DFT results

Formula & Symmetry & Functional & Result \\
\hline
trigonal Cs₅ScThAs₄O₁₆ & P3m1, trigonal & DFT (r2SCAN) & unit cell volume 553.5 Å³; number of formula units Z 1; volume per atom 20.50 Å³ \\
tetragonal FeCdO₂ & P4/mmm, tetragonal & SevenNet-l3i5 (machine-learned potential) & cell volume (4 atoms) 49.80 Å³; volume per atom 12.45 Å³ \\
Co5Ir & P-3m1 & DFT (r2SCAN) & cell volume V (Z = 2) 140.0 Å³ \\
tetragonal hafnium germanate & P4̄2₁m, tetragonal & DFT-PBEsol & conventional cell volume (Z = 2) 131.3 Å³ \\
rhombohedral ordered In₀.₂Ga₀.₈As₀.₈Sb₀.₂ & R3m, rhombohedral & DFT (r2SCAN) & cell volume V (hexagonal axes) 752.3 Å³; number of atoms in the cell 30 \\
gamma-magnesium hydride & Pbcn, orthorhombic & DFT (r2SCAN) & volume of the unit cell 118.6 Å³; number of formula units Z 4; volume per atom 9.880 Å³ \\
Ag5VS4Br2 & Amm2 & DFT (r2SCAN) & cell volume 543.6 Å³; number of atoms in the cell 24 \\
HgIn4Ge4Si5As6 & Cc & DFT (r2SCAN) & conventional cell volume 1957 Å³; number of formula units Z 4; volume per atom 24.46 Å³ \\
trigonal Al₂InAs₂P & P3m1, trigonal & PET-OMat-S (machine-learned potential) & cell volume (Z = 1) 146.7 Å³ \\
orthorhombic NbAlTe₄ & I222, orthorhombic & rev-vdW-DF2 & volume of the unit cell (Z = 2) 416.9 Å³; volume per atom 34.74 Å³ \\
monoclinic PtBr₂ClI & C2/m, monoclinic & rev-vdW-DF2 & unit-cell volume 551.1 Å³; number of atoms in the cell 20; volume per atom 27.56 Å³ \\
triclinic Ba₃B₆Sn₂O₁₆ & P1̄, triclinic & DFT-PBEsol & unit cell volume (Z = 1) 333.8 Å³ \\